Calculated properties

BaO12Sr3Ti4(101) surface [P4/mmm], top layer half a plane of BaO, then TiO2, from the bulk band edges by HSE06 hybrid DFT -> surface IP 5.58 eV
CuC2NH2Br [P-1], (1-10) surface, ending in H over H, from the bulk band edges by r2SCAN+rVV10 -> surface IP 4.71 eV
Se6Sn2Te, 2D sheet by HLE17 -> IP 7.12 eV
AlGa3N4(010) surface [Cmc2_1] by r2SCAN+rVV10 -> surface IP 5.94 eV
cubic O3SrZr(110) surface [Pm-3m] by r2SCAN meta-GGA -> surface IP 6.02 eV
Cd2MgTe4Zn(001) surface [I-4], top layer half a plane of CdZn, then 2 Te, from the bulk band edges by r2SCAN+rVV10 -> surface IP 5.89 eV
β-Ga2O3(100) surface [C2/m] by r2SCAN meta-GGA -> surface IP 7.31 eV
C2H7GdO8S [P-1], (010) surface, ending in H (out of HO) over C (out of CH2O), H2O (out of CH2O), H, C, O (out of HO) and H, from the bulk band edges by r2SCAN+rVV10 -> surface IP 7.04 eV
HLuTe(11-20) surface [P-6m2], 9.6 Å slab by HISS -> surface IP 5.50 eV
MgFeSi2O6 [C2/c], (001) surface, ending in O over O, O and Si, from the bulk band edges by HSE06 hybrid DFT -> surface IP 5.36 eV
CsN3O4(110) surface [Pca2_1], top layer Cs, then O and Cs, from the bulk band edges by r2SCAN meta-GGA -> surface IP 6.27 eV
In2AlSb3 [I-4m2], (001) surface, ending in half a plane of In over Sb and Al, from the bulk band edges by HSE06 hybrid DFT -> surface IP 4.64 eV
BaBiO2Cl [Cmcm], (101) surface, ending in O over BaBiCl, from the bulk band edges by r2SCAN meta-GGA -> surface IP 5.11 eV
CsPrS2SeZn(010) surface [Cmcm] by r2SCAN+rVV10 (remark: 4f levels left out) -> surface IP 3.26 eV
CaGa2O4 [P21], (10-1) surface by r2SCAN+rVV10 -> surface IP 6.78 eV
BaCrO7P2(011) surface [P-1], top layer O, then O and Ba, from the bulk band edges by HSE06 hybrid DFT -> surface IP 5.35 eV
Ba3MgGeN4 [Pnna], (011) surface, ending in half a plane of MgN2 over Ba, from the bulk band edges by r2SCAN meta-GGA -> surface IP 2.60 eV
BaGa2O3S(110) surface [Imm2], top layer O, then O and BaGa2, from the bulk band edges by HSE06 hybrid DFT -> surface IP 7.21 eV
AsCs3Se4(011) surface [Pnma], top layer half a plane of Se, then Se, from the bulk band edges by HSE06 hybrid DFT -> surface IP 5.50 eV
cubic antiperovskite AsCa3N(110) surface by r2SCAN meta-GGA -> surface IP 1.95 eV
As2La(10-2) surface [P2_1/c], top layer As, then LaAs, from the bulk band edges by HSE06 hybrid DFT -> surface IP 4.49 eV
BiClO2Pb(110) surface [Cmcm], 10.2 Å slab by OFR2 -> surface IP 5.31 eV
Li4O5Te(1-13) surface [P-1], top layer Li4O5Te, then Li4O5Te, from the bulk band edges by r2SCAN meta-GGA -> surface IP 6.64 eV
Pb2Se3Sn(100) surface [Cmmm], 9.1 Å slab by r2SCAN meta-GGA -> surface IP 4.20 eV
Cu2GeSSe2(100) surface [Cmc2_1] by r2SCAN meta-GGA -> surface IP 4.93 eV
CaO4Sr(001) surface [C2/m], top layer O, then Ca, from the bulk band edges by HSE06 hybrid DFT -> surface IP 5.02 eV
Cd4MgO5(001) surface [I4/m], 4.6 Å slab by r2SCAN+D3(BJ) -> surface IP 5.03 eV
H6MgSr2(01-11) surface [P-3m1], top layer 2 H, then H, from the bulk band edges by r2SCAN meta-GGA -> surface IP 5.04 eV
SnTe(100) surface [Pnma], top layer Sn, then Te, from the bulk band edges by HSE06 hybrid DFT -> surface IP 4.36 eV
InK2NaSb2(130) surface [Cmce], top layer K, then Sb, K, NaIn, Sb, K and Sb, from the bulk band edges by r2SCAN+rVV10 -> surface IP 2.89 eV
Ca2CoO7Si2(110) surface [P-42_1m], top layer Ca, then 2 O, from the bulk band edges by r2SCAN+U -> surface IP 5.15 eV
As2CuLuZn(011) surface [Pnma] by r2SCAN meta-GGA -> surface IP 4.08 eV